First-principles data

DFT (r2SCAN) run on ordered LaIr₂As₁.₅P₀.₅ in P4̄m2, Ir-193 Moessbauer spectrometry finished: mean isomer shift δ with respect to metallic iridium = -0.47 mm/s
DFT (r2SCAN) run on V₄RuIr₅ in P4/mmm, Ir-193 Moessbauer spectrometry finished: mean isomer shift δ with respect to metallic iridium = 1.26 mm/s